First-principles data

| compound | symmetry | functional | plasma frequency [eV] | vF,rms [×10⁵ m/s] | ρλ [×10⁻¹⁶ Ω m²] | min. plasma freq. [eV] | maximum plasma frequency [eV] | electrical resistivity times electron mean free path (ρ·λ) for transport along the best axis [×10⁻¹⁶ Ω m²] |
|---|---|---|---|---|---|---|---|---|
| Ba2AgAl2 | C2/c | DFT (r2SCAN) | 2.08 | 3.13 | 38.0 | 1.63 | 2.60 | 25.6 |